Calculated properties

| formula | space group | lab value | functional | result |
|---|---|---|---|---|
| SrCuCr₂O₈ (strontium copper chromium oxide) | No. 2 | - | hybrid DFT (HSE06) | calculated min. direct gap 3.16 eV |
| AgCuMgF₆ (silver copper magnesium fluoride) | No. 163 | - | hybrid DFT (HSE06) | calculated min. direct gap 1.20 eV |
| Hg₂CdTeSe₂ | No. 36 | - | hybrid DFT (HSE06) | calculated min. direct gap 0.46 eV; calculated band gap including spin-orbit coupling 0.29 eV; calculated smallest direct gap including spin–orbit coupling (SOC) 0.29 eV |
| RbKSrH₄ (rubidium potassium strontium hydride) | No. 107 | - | hybrid DFT (HSE06) | calculated min. direct gap 4.15 eV; calculated band gap including spin-orbit coupling 4.06 eV |
| Ba₂LaAs₂Br | No. 164 | - | hybrid DFT (HSE06) | calculated min. direct gap 1.37 eV; calculated density 5.04 g/cm^3; decomposition energy ΔE_d (compound minus competing phases) 28 meV/atom |
| Fr₃CeF₆ (francium cerium fluoride) | No. 12 | - | r2SCAN+U | calculated min. direct gap 1.58 eV; calculated band gap including spin-orbit coupling 1.54 eV |
| NH4F | P63mc | - | hybrid DFT (HSE06) | calculated min. direct gap 8.12 eV; calculated band gap including spin-orbit coupling 7.83 eV |
| SrZn₂OTe₂ | No. 160 | - | DFT (r2SCAN) | calculated min. direct gap 2.07 eV |
| Cs(H₂SeO₃)(HSeO₃) | No. 1 | Cs(H2SeO3)(HSeO3) (P-1): optical gap 4.77 eV (single crystal, 293 K, optical absorption edge) | DFT (r2SCAN) | calculated min. direct gap 4.68 eV |
| K₂NaH₃ (potassium sodium hydride) | No. 164 | - | hybrid DFT (HSE06) | calculated min. direct gap 4.59 eV; calculated band gap including spin-orbit coupling 4.47 eV |
| ZnAlSiN₃ | No. 4 | - | hybrid DFT (HSE06) | calculated min. direct gap 5.13 eV |
| K₂NaAlAs₂ (potassium sodium aluminum arsenide) | No. 72 | - | r2SCAN+rVV10 | calculated min. direct gap 1.93 eV |